DFT (PBEsol) predicts that copper monoxide (space group No. 131) (+2.4% [001] uniaxial strain, lateral dimensions fixed) has a bulk resistivity × MFP, basal plane of 16.27 10⁻¹⁶ Ω m², a c-axis resistivity–mean free path product of 8.116 10⁻¹⁶ Ω m², an E_strain of 6.847 meV/atom and a uniaxial stress (tension positive) of 8.395 GPa.
DFT (PBEsol) gives SrMgZn2 (space group R3m) a bulk resistivity × MFP, basal plane of 11.71 10⁻¹⁶ Ω m², a c-axis resistivity–mean free path product of 22.82 10⁻¹⁶ Ω m², a Poisson's ratio (Voigt–Reuss–Hill average) of 0.261, a longitudinal wave velocity of the polycrystalline aggregate of 3.897 km/s, a transverse acoustic velocity vT in polycrystalline form of 2.216 km/s and a θD from elastic constants of 251.9 K.
DFT (PBEsol) predicts that SnAuPd (space group No. 107) has a bulk resistivity × MFP, basal plane of 10.14 10⁻¹⁶ Ω m², a c-axis resistivity–mean free path product of 10.89 10⁻¹⁶ Ω m² and a Poisson's ratio (Voigt–Reuss–Hill average) of 0.425.